crystal; space group; method; total magnetic moment per formula unit [μB]
Sr3Cu3ZnH; R3m, No. 160; r²SCAN; 0.58